PbPdF4 (lead palladium fluoride) in I4/mcm by r2SCAN meta-GGA -> electrons per atom (filled shells, Pb 6s) 1.9, band centre from the valence band top (filled shells, Pb 6s) -5.64 eV, electrons per atom (filled shells, Pb 6p) 0.6, band centre from the valence band top (filled shells, Pb 6p) -4.98 eV, electrons per atom (filled shells, Pd 4d) 8.4, band centre from the valence band top (filled shells, Pd 4d) -1.28 eV
Nb-Ir-Rh compound Nb2Ir9Rh in P4/mmm, neutral point defect V_Rh, 48-atom supercell, elemental reference states by optPBE-vdW (remark: doubtful: it includes the strain energy of another functional's geometry) -> formation energy 1.07 eV
Rb2MnCl6 in Fm-3m by r2SCAN+U+rVV10 -> mean Bader basin volume (Rb) 25.9 Å³, mean Bader basin volume (Mn) 8.3 Å³, mean Bader basin volume (Cl) 28.7 Å³
Cs3RbMn2Br8 (cesium rubidium manganese bromide) in P-3m1 by r2SCAN+U+rVV10 -> electron mass (in the ab plane) 0.46 m_e, electron mass (along c) 0.51 m_e
Sn4(C2O4)(PO4)2 in P2_1/c by r2SCAN meta-GGA -> electron effective mass 13.00 m_e
Cu2TaNiS4 (copper tantalum nickel sulfide) in P-42m, double counting: fixed, bands: pbesol, kelvin: 600 by PBEsol+DMFT at 600 K with no U on the anions and a fixed double counting -> magnetic ions' share of the states at the poorer edge of the gap by DMFT, taken as 0 if there is no gap or a wide band sets it 24 %
Sc-Co-Rh-Ga compound ScCoRhGa in F-43m by r2SCAN meta-GGA -> bulk modulus 144 GPa
Mo2SnS6 (molybdenum tin sulfide) in P-3m1 by GGA-PBEsol (remark: doubtful: it includes the strain energy of another functional's geometry) -> formation energy -0.51 eV/atom
MgMnTe2 (magnesium manganese telluride) in P-4m2 by r2SCAN+rVV10 and PBEsol+U (remark: signs depend on the cell's orientation) -> piezoelectric stress coefficient (e15) -0.11 C/m², piezoelectric stress coefficient (e31) -0.08 C/m²
a-(Ga2O3)0.32(In2O3)0.242(GeO2)0.234(SnO2)0.203 by r2SCAN+rVV10 (remark: a learned potential made the glass) -> mean Born charge (Ga) 3.01 e, mean Born charge (Ge) 3.56 e, mean Born charge (In) 3.33 e, mean Born charge (O) -2.03 e, mean Born charge (Sn) 4.01 e
LaCuMgSe3 (lanthanum copper magnesium selenide) in P2_1/m, T/K = 300 by r2SCAN meta-GGA -> lattice thermal conductivity within one 100 nm grain (a) 0.92 W/(m K), lattice thermal conductivity within one 100 nm grain (b) 2.0 W/(m K), lattice thermal conductivity within one 100 nm grain (c) 1.1 W/(m K)
MgNiSi2O6 in Pbca by r2SCAN+U -> mean Bader basin volume (Mg) 4.5 Å³, mean Bader basin volume (Ni) 9.7 Å³, mean Bader basin volume (Si) 2.8 Å³, mean Bader basin volume (O) 14.0 Å³
SnSiO4 in Cmmm by mBJ -> hole mass (harmonic mean over directions) 1.691 m_e
Ni3Sb(PO4)4 in Pm by r2SCAN+U -> elastic constant (C44) 53.2 GPa, elastic constant (C55) 50.4 GPa, elastic constant (C66) 40.5 GPa, elastic constant (C15) -0.5 GPa, elastic constant (C25) 0.4 GPa, elastic constant (C35) 9.0 GPa
KAgF2 in R-3m by HSE06 hybrid DFT -> density 3.370 g/cm³, mean distance to the nearest neighbour 2.198 Å, lattice constant a 3.912 Å, lattice constant c 20.63 Å, mean distance from the K site to its 6 nearest neighbours 2.654 Å
Ta6O (tantalum oxide) in C2/m by HISS -> density of states within about 0.4 eV of the Fermi level 0.362 states/eV per atom